First-principles data

We ran r²SCAN on HfTi₂S (Cmcm) and found that its elastic stiffness constant C44 is 82.9 GPa, its elastic stiffness constant C55 is 107 GPa and its elastic stiffness constant C66 is 96.2 GPa.
We ran r²SCAN on RbH₂I₃O₉ (P1) and found that its elastic stiffness constant C11 is 43.1 GPa, its elastic stiffness constant C12 is 16.3 GPa, its elastic stiffness constant C13 is 13.9 GPa, its elastic stiffness constant C22 is 38.7 GPa, its elastic stiffness constant C23 is 16.7 GPa and its elastic stiffness constant C33 is 38.5 GPa.
We ran r²SCAN on ZrPdAl5 (P4/mmm) and found that its elastic stiffness constant C11 is 219 GPa, its elastic stiffness constant C12 is 39.7 GPa, its elastic stiffness constant C13 is 79.6 GPa, its elastic stiffness constant C33 is 206 GPa, its elastic stiffness constant C44 is 61.8 GPa and its elastic stiffness constant C66 is 54.1 GPa.
When MgMnP (P4/nmm) is calculated with r²SCAN, the elastic stiffness constant C11 is 125 GPa, the elastic stiffness constant C12 is 27.1 GPa, the elastic stiffness constant C13 is 40.1 GPa, the elastic stiffness constant C33 is 168 GPa, the elastic stiffness constant C44 is 62.8 GPa and the elastic stiffness constant C66 is 50.0 GPa.
We ran r²SCAN on Zn₂TiO₄ (Fd-3m) and found that its elastic stiffness constant C11 is 245 GPa, its elastic stiffness constant C12 is 155 GPa and its elastic stiffness constant C44 is 80.9 GPa.
When La₂SbSe (P4/mmm) is calculated with r2SCAN+rVV10, the elastic stiffness constant C11 is 110 GPa, the elastic stiffness constant C12 is 66.6 GPa, the elastic stiffness constant C13 is 16.7 GPa, the elastic stiffness constant C33 is 165 GPa, the elastic stiffness constant C44 is 22.0 GPa and the elastic stiffness constant C66 is 71.8 GPa.
When double perovskite Cs₂NaFeCl₆ (Fm-3m) is calculated with r2SCAN+U+rVV10, the elastic stiffness constant C11 is 51.0 GPa, the elastic stiffness constant C12 is 14.9 GPa and the elastic stiffness constant C44 is 14.8 GPa.
We ran r²SCAN on Ag₂Nb₄O₇(SeO₃)₄ (P-1) and found that its elastic stiffness constant C24 is -2.8 GPa, its elastic stiffness constant C25 is -1.9 GPa, its elastic stiffness constant C26 is 25.3 GPa, its elastic stiffness constant C34 is -22.6 GPa, its elastic stiffness constant C35 is -3.2 GPa and its elastic stiffness constant C36 is 15.5 GPa.
When Sc4PtAl (F-43m) is calculated with r²SCAN, the elastic stiffness constant C11 is 138 GPa, the elastic stiffness constant C12 is 57.7 GPa and the elastic stiffness constant C44 is 32.5 GPa.
We ran r²SCAN on LaFeGe₂ (P-1) and found that its elastic stiffness constant C44 is 53.9 GPa, its elastic stiffness constant C55 is 48.6 GPa, its elastic stiffness constant C66 is 36.9 GPa, its elastic stiffness constant C14 is 10.2 GPa, its elastic stiffness constant C15 is 1.7 GPa and its elastic stiffness constant C16 is 7.4 GPa.
We ran r²SCAN on SrZnGe (P63/mmc) and found that its elastic stiffness constant C11 is 128 GPa, its elastic stiffness constant C12 is 26.8 GPa, its elastic stiffness constant C13 is 21.1 GPa, its elastic stiffness constant C33 is 81.0 GPa and its elastic stiffness constant C44 is 29.9 GPa.
We ran r2SCAN+U on AlCrW₂O₈ (P2/c) and found that its elastic stiffness constant C46 is -13.5 GPa.
We ran r²SCAN on K2ZnSi (Cmcm) and found that its elastic stiffness constant C11 is 40.6 GPa, its elastic stiffness constant C12 is 7.2 GPa, its elastic stiffness constant C13 is 6.5 GPa, its elastic stiffness constant C22 is 35.9 GPa, its elastic stiffness constant C23 is 19.5 GPa and its elastic stiffness constant C33 is 30.4 GPa.
We ran r²SCAN on Zr₂CoCuSn₂ (P3m1) and found that its elastic stiffness constant C11 is 209 GPa, its elastic stiffness constant C12 is 81.8 GPa, its elastic stiffness constant C13 is 74.4 GPa, its elastic stiffness constant C33 is 165 GPa, its elastic stiffness constant C44 is 85.7 GPa and its elastic stiffness constant C14 is 4.8 GPa.
When CaNi₂In (Pmma) is calculated with r²SCAN, the elastic stiffness constant C44 is 45.5 GPa, the elastic stiffness constant C55 is 16.3 GPa and the elastic stiffness constant C66 is 69.0 GPa.
When Y₅Mn₂Te₂ (Cmcm) is calculated with r2SCAN+rVV10, the elastic stiffness constant C11 is 101 GPa, the elastic stiffness constant C12 is 35.7 GPa, the elastic stiffness constant C13 is 37.8 GPa, the elastic stiffness constant C22 is 101 GPa, the elastic stiffness constant C23 is 46.8 GPa and the elastic stiffness constant C33 is 95.9 GPa.